First-principles data

crystal  space group  system  functional  result
Ta2SiP  P4mm  -  PBEsol  lowest optical phonon at the zone centre (negative if imaginary) 101.8 cm⁻¹; resistivity from phonons at 300 K (in the basal plane) 20.39 μΩ cm; electron-phonon coupling constant λ 0.479; electrons' mean free path at 300 K 5.682 nm
ZrIr2Pd  P4/mmm  -  r2SCAN  quadrupole coupling size (Pd) 40.3 MHz; highest NQR line (Pd) 12.1 MHz
palladium diphosphide  C2/c  evaluated at temperature T = 600 K  r2SCAN  lattice thermal conductivity (a) 16 W/(m K); lattice thermal conductivity (b) 21 W/(m K); lattice thermal conductivity (c) 22 W/(m K)
Mg2SnSiAs4  I-4  -  r2SCAN  density 4.04 g/cm³; energy above competing phases 3 meV/atom; cohesive energy 3.26 eV/atom